DFT results

Within DFT (PBE), PrPtSn (#189) (remark: other calculations of this phase find no net moment) is found to have a magnetic moment of 2.18 μB/formula unit.